Calculated properties

20 µm of 2H-C, doped to 4e15 cm⁻³
functional: Golden-rule ionisation rates on PBE orbitals with energies corrected to HSE06
hole impact ionization threshold energy: 7.91 eV